Computed values

r2SCAN+rVV10 gives Mo2ZrO8 in C2/m (remark: relaxed again to a c axis 8% shorter than its try's; without LO-TO splitting) an ω_max(Γ) of 992 cm^-1.
DFT (r2SCAN) predicts that Zn2GeSiAs4 in I-4 has a specific isochoric heat capacity cv at T = 298 K of 0.344 J/g·K.
DFT (r2SCAN) gives Ga4Pd11Mg9 in Cmmm a density of states at the Fermi level of 0.28 per eV per atom.
DFT-PBEsol gives MnNb2Se4 in C2/m (↑↓↑↓ spin stacking of (010) planes) a magnetization M of 0.00 μB per atom.
r2SCAN+rVV10 predicts that RuLa3I3 in P21/m has a D_calc of 5.86 g/cm^3.
r2SCAN+rVV10 predicts that SrBaS2 in P4/mmm has a barium electric field gradient (Vzz) of 0.00 ×10²¹ V/m², a strontium electric field gradient (Vzz) of -0.111 ×10²¹ V/m², an asymmetry parameter η of the Sr EFG tensor of 0.00, a Sr quadrupolar coupling constant CQ (absolute value) of 0.817 MHz and a frequency of the uppermost Sr NQR line of 0.136 MHz.
DD-RSH-CAM gives Rb2H2Te in C2/c a calculated Eg of 5.05 eV.
PET-OMAD-S (machine-learned potential) gives ZnSc2Sb in Amm2 a lowest optical phonon frequency at Γ (imaginary shown as negative) of 82.69 cm^-1.
DFT (r2SCAN) gives Sc2ReSi2 in Immm an atomic volume of 17.1 A^3/atom.
DFT (r2SCAN) predicts that In2AgMgSr in Imm2 has a Mg quadrupolar coupling constant CQ (absolute value) of 1.70 MHz, a frequency of the uppermost Mg NQR line of 0.490 MHz, a silver electric field gradient (Vzz) of 5.53 ×10²¹ V/m² and an asymmetry parameter η of the Ag EFG tensor of 0.38.
HSE12 predicts that Cu2GeO3 in Cm (remark: doubtful) has a calculated smallest valence-to-conduction band gap at the same k-point of 0.752 eV.
r2SCAN+rVV10 gives the 119Sn Mössbauer spectrum of SnAsN in P21/c a tin isomer shift referenced to SnO2 or CaSnO3 of 2.53 mm/s, a ΔEQ(Sn) of 0.04 mm/s, a tin electric field gradient (Vzz) of -0.50 ×10²¹ V/m² and an asymmetry parameter η of the Sn EFG tensor of 0.70.
hybrid DFT (HSE06) predicts that CuNb6AsP in P-6 (-1.2% (0001) biaxial strain) has an atomic volume of 16.2 A^3/atom.
r2SCAN+rVV10 predicts that C8H12Cu2O8P2 in P21/c has a C46 of 0.4 GPa.
r2SCAN with HSE06 band edges gives oxygen substituting for nitrogen in alpha-SrCN2 (Wyckoff site 4c, atomic coordinates 0.42, 0.25, 0.32) an unpaired electron number in the q = +1 state of 0.00, an unpaired electron number in the q = 0 state of 1 and an unpaired electron number in the q = -1 state of 0.00.
GAM predicts that In3AgSb2Te2 in P-4m2 (+3% biaxial (001) strain at constant perpendicular cell length) has an elastic strain energy of 12.33 meV atom⁻¹ and an average in-plane stress (tensile positive) of 1.688 GPa.
DFT (r2SCAN) gives Cr2Nb4Si5 in Ibam an average Bader charge of Nb of 0.87 e, an average Bader charge of Cr of 0.50 e and an average Bader charge of Si of -0.90 e.
r2SCAN with HSE06 band edges predicts that oxygen substituting for sulfur in pyrite-type CdS2 (at the defect's most favorable μ limit) (remark: further charges may be stable) has a formation energy (EF = Eg/2) of 1.50 eV.
r2SCAN+rVV10 shifted to the HSE06 gap predicts that YBaLiTe3 in Cmcm has a calculated energy difference ΔE (absorption onset minus band gap) of 0.65 eV, a photon energy at which the direct absorption coefficient reaches 10 μm⁻¹ of 3.00 eV, an optical absorption coefficient for vertical transitions at a wavelength of 589 nm of 0.091 per μm and a theoretical maximum power conversion efficiency of a 0.5 μm thick solar cell from direct absorption of 12.6 %.
When Al2CuO4 (spinel, Fd-3m) is measured, the density is 4.55 g/cm³ (X-ray density). r2SCAN+U gives Al2CuO4 in Imma a D_calc of 4.59 g/cm^3 and an energy above the convex hull of competing phases of 62 meV atom⁻¹.
PET-MAD-S 1.6 (machine-learned potential) predicts that NbPt2 in Immm (+1.6% biaxial strain in the (001) plane, other dimensions held) has a lowest optical phonon frequency at Γ (imaginary shown as negative) of 91.51 cm^-1.
DFT (r2SCAN) gives IrMgLa4 in F-43m a modulus of rigidity (G) of 18.3 GPa, an E of 48.6 GPa, a Poisson's ratio ν of 0.33, a D_calc of 6.85 g/cm^3, a K of 47.2 GPa and a universal anisotropy index A^U of 0.12.
DFT (r2SCAN) gives Zn2ScY2 in P4/mbm an atomic volume of 23.8 A^3/atom.
r2SCAN and HSE06 gives IrIn6O12 in R-3 a ν of the strongest IR band of 379 cm^-1, a highest infrared intensity among the vibrational modes of 3951 km/mol, a total integrated IR intensity of 19325 km/mol and a largest ωLO among the polar modes of 695 cm^-1.